Crystal  Space group  Functional  Result
PdP$_{2}$  C2/c  GW (G₀W₀@r2SCAN)  quasiparticle weight at valence top 0.75; quasiparticle weight at conduction bottom 0.79
LaCuOS  P4/nmm  GW (G₀W₀@r2SCAN)  quasiparticle weight at valence top 0.73